DFT results

crystal	space group	method	result
ErZnGa	P63/mmc	DFT (r2SCAN)	energy above the ground-state hull 33 meV atom⁻¹; density of states at the Fermi level 0.37 per eV per atom; unrenormalised electronic heat capacity coefficient 2.64 mJ/(mol K²); crystallographic density Dx 8.64 g/cm³
Sr2IrPdAl4	Amm2, #38	DFT (r2SCAN)	energy above the ground-state hull 1 meV atom⁻¹; E_coh 4.34 eV/atom; density of states at the Fermi level 0.45 per eV per atom; unrenormalised electronic heat capacity coefficient 8.56 mJ/(mol K²); crystallographic density Dx 5.40 g/cm³; ΔEf with SOC -0.686 eV/atom
ZrRh4Ga3	R-3m, #166	DFT (r2SCAN)	energy above the ground-state hull 22 meV atom⁻¹; E_coh 5.31 eV/atom; density of states at the Fermi level 0.49 per eV per atom; unrenormalised electronic heat capacity coefficient 9.28 mJ/(mol K²); crystallographic density Dx 10.16 g/cm³
Y2Pd4Al5	Fmmm, #69	DFT (r2SCAN)	energy above the ground-state hull 48 meV atom⁻¹; E_coh 4.74 eV/atom; density of states at the Fermi level 0.29 per eV per atom; unrenormalised electronic heat capacity coefficient 7.7 mJ/(mol K²); crystallographic density Dx 6.11 g/cm³
Ni2IrCu2Zn2	C2/m, #12	DFT (r2SCAN)	energy above the ground-state hull 67 meV atom⁻¹; E_coh 3.96 eV/atom; density of states at the Fermi level 0.51 per eV per atom; unrenormalised electronic heat capacity coefficient 8.40 mJ/(mol K²); crystallographic density Dx 11.15 g/cm³; ΔEf with SOC -0.087 eV/atom
La8GaBi5	I-4, #82	r2SCAN+rVV10	energy above the ground-state hull 19 meV atom⁻¹; E_coh 4.58 eV/atom; density of states at the Fermi level 0.73 per eV per atom; unrenormalised electronic heat capacity coefficient 23.9 mJ/(mol K²); crystallographic density Dx 7.88 g/cm³; ΔEf with SOC -1.023 eV/atom
Tb4RhCd	F-43m, #216	DFT (r2SCAN)	energy above the ground-state hull 0.0 meV atom⁻¹; density of states at the Fermi level 0.70 per eV per atom; unrenormalised electronic heat capacity coefficient 9.90 mJ/(mol K²); crystallographic density Dx 9.03 g/cm³
TaNb2Rh	Ama2, #40	DFT (r2SCAN)	energy above the ground-state hull 0.0 meV atom⁻¹; E_coh 6.90 eV/atom; density of states at the Fermi level 0.48 per eV per atom; unrenormalised electronic heat capacity coefficient 4.52 mJ/(mol K²); crystallographic density Dx 11.45 g/cm³; ΔEf with SOC -0.336 eV/atom
V2CoPd9	P4/mmm	DFT (r2SCAN)	energy above the ground-state hull 23 meV atom⁻¹; E_coh 4.44 eV/atom; density of states at the Fermi level 0.95 per eV per atom; unrenormalised electronic heat capacity coefficient 26.9 mJ/(mol K²); crystallographic density Dx 10.7 g/cm³
La2Pd4ZnAl3	P-4m2, #115	DFT (r2SCAN)	energy above the ground-state hull 13 meV atom⁻¹; E_coh 4.49 eV/atom; density of states at the Fermi level 0.69 per eV per atom; unrenormalised electronic heat capacity coefficient 16.2 mJ/(mol K²); crystallographic density Dx 7.17 g/cm³
Nb6FeSn	Pm-3, #200	DFT (r2SCAN)	energy above the ground-state hull 50 meV atom⁻¹; E_coh 5.89 eV/atom; density of states at the Fermi level 0.96 per eV per atom; unrenormalised electronic heat capacity coefficient 18.16 mJ/(mol K²); crystallographic density Dx 8.60 g/cm³; ΔEf with SOC -0.072 eV/atom
CaZrBi	P4/nmm	r2SCAN+rVV10	energy above the ground-state hull 10 meV atom⁻¹; E_coh 4.31 eV/atom; density of states at the Fermi level 0.27 per eV per atom; unrenormalised electronic heat capacity coefficient 1.92 mJ/(mol K²); crystallographic density Dx 6.84 g/cm³; ΔEf with SOC -0.704 eV/atom
Ca2Pd2ZnGa	Ibam, #72	DFT (r2SCAN)	energy above the ground-state hull 83 meV atom⁻¹; E_coh 3.41 eV/atom; density of states at the Fermi level 0.49 per eV per atom; unrenormalised electronic heat capacity coefficient 6.96 mJ/(mol K²); crystallographic density Dx 5.61 g/cm³
CaAg5Ga7	Imm2, #44	DFT (r2SCAN)	energy above the ground-state hull 72 meV atom⁻¹; E_coh 2.89 eV/atom; density of states at the Fermi level 0.27 per eV per atom; unrenormalised electronic heat capacity coefficient 8.2 mJ/(mol K²); crystallographic density Dx 7.50 g/cm³
ScCo2RhB	P4/mmm	DFT (r2SCAN)	energy above the ground-state hull 118 meV atom⁻¹; E_coh 5.48 eV/atom; density of states at the Fermi level 0.31 per eV per atom; unrenormalised electronic heat capacity coefficient 3.65 mJ/(mol K²); crystallographic density Dx 7.45 g/cm³
ScZr2Au	P4mm, #99	DFT (r2SCAN)	energy above the ground-state hull 93 meV atom⁻¹; E_coh 5.07 eV/atom; density of states at the Fermi level 0.70 per eV per atom; unrenormalised electronic heat capacity coefficient 6.60 mJ/(mol K²); crystallographic density Dx 8.13 g/cm³; ΔEf with SOC -0.377 eV/atom